ScCsS2 (P63/mmc, hexagonal) by LDA => volume of the conventional unit cell 192.5 Å³, number of atoms in the cell 8
NaRb5O2Te (P4/mmm, tetragonal) by TM => volume of the conventional unit cell 317.3 Å³, number of atoms in the cell 9
Sc3B5As7P (Pm, monoclinic) by PET-OMat-S (machine-learned potential) => volume of the conventional unit cell 275.3 Å³, number of atoms in the cell 16
V2SI2 (P-3m1, trigonal) by r2SCAN+rVV10 => volume of the conventional unit cell (Z = 1) 121.9 Å³
Mn4(C2O4)(PO4)2·2H2O (P21/c, monoclinic) by r2SCAN+U+rVV10 => volume of the conventional unit cell 595.4 Å³, number of atoms in the cell 52
Eu2NiCuAs2 (P-6m2) by HSE06 => volume of the conventional unit cell (Z = 1) 128.2 Å³
ordered Ge1.5Sn1.5N4 (Pm, monoclinic) by PBEsol => volume of the conventional unit cell 201.2 Å³, number of atoms in the cell 14, volume per atom 14.37 Å³
Co4Ir (R-3m, rhombohedral) by r2SCAN => volume of the conventional unit cell (hexagonal axes) 178.1 Å³, number of formula units Z 3
β-Mo2ZrO8 by r2SCAN => volume of the conventional unit cell (44 atoms) 575.1 Å³
Si5C4Ge (Imm2, orthorhombic) by PET-OMat-S (machine-learned potential) => volume of the conventional unit cell 241.5 Å³, number of formula units Z 2
Cd5CaAs4 (P-3m1, trigonal) by r2SCAN => volume of the conventional unit cell 238.3 Å³, number of atoms in the cell 10
cubic GaLaO3 by PBE => volume of the conventional unit cell (5 atoms) 60.07 Å³, volume per atom 12.01 Å³
Mo2Ta2Nb3 (R-3m, rhombohedral) by r2SCAN+D3(BJ) => volume of the conventional unit cell (hexagonal axes, Z = 3) 356.2 Å³
Ga2SiO5 (P-1, triclinic) by r2SCAN => volume of the conventional unit cell 321.0 Å³, number of formula units Z 4
B2 ZnY (Pm-3m, cubic) by LDA => volume of the conventional unit cell 41.81 Å³, number of formula units Z 1, volume per atom 20.91 Å³
BeZnS2 (I-42d, tetragonal) by r2SCAN+rVV10 => volume of the conventional unit cell 267.0 Å³, number of atoms in the cell 16
LaSeO3Cl (P21/m, monoclinic) by LDA => volume of the conventional unit cell 270.0 Å³, number of formula units Z 2
CuZrSi2 (I4/mmm, tetragonal) by r2SCAN => volume of the conventional unit cell 248.2 Å³, number of formula units Z 4
InMgCaSiAs (P3m1, trigonal) by r2SCAN => volume of the conventional unit cell 119.1 Å³, number of formula units Z 1
KNaPuF6 (P-31c) by r2SCAN+U => volume of the conventional unit cell 334.1 Å³, number of formula units Z 2
ordered Zr0.5Ti0.5N (P-3m1, trigonal) by r2SCAN-L => volume of the conventional unit cell (8 atoms) 86.86 Å³
Mg3F2Br4 (I4/mmm, tetragonal) by LDA => volume of the conventional unit cell 444.6 Å³, number of formula units Z 2
NaWCl6 (C2/c) by r2SCAN+U+rVV10 => volume of the conventional unit cell 811.2 Å³, number of atoms in the cell 32
K5SiN3 (P21/m, monoclinic) by r2SCAN => volume of the conventional unit cell 2415 Å³, number of atoms in the cell 72
TaTe4 (P4/mcc, tetragonal) by PBEsol => volume of the conventional unit cell 287.7 Å³, number of atoms in the cell 10, volume per atom 28.77 Å³
ordered HgPbAs0.5PSb0.5 (C2, monoclinic) by HSE06 => volume of the conventional unit cell 476.1 Å³, number of atoms in the cell 16
AlNi2B2 (Cmmm, orthorhombic) by MACE-MPA-0 (machine-learned potential) => volume of the conventional unit cell 92.70 Å³, number of atoms in the cell 10
Co3Cu3Te2O12 (I213, cubic) by r2SCAN+U => volume of the conventional unit cell (Z = 4) 881.6 Å³, volume per atom 11.02 Å³
Ni4Co3PdGe4 (P3m1, trigonal) by MACE-MPA-0 (machine-learned potential) => volume of the conventional unit cell (12 atoms) 150.0 Å³, volume per atom 12.50 Å³
AgPdNb (I4mm, tetragonal) by rSCAN => volume of the conventional unit cell (6 atoms) 99.79 Å³
Nb6BiS8 (P-3, trigonal) by r2SCAN+rVV10 => volume of the conventional unit cell 269.4 Å³, number of formula units Z 1, volume per atom 17.96 Å³
MgCu2Zn6 (Immm) by r2SCAN => volume of the conventional unit cell (18 atoms) 257.9 Å³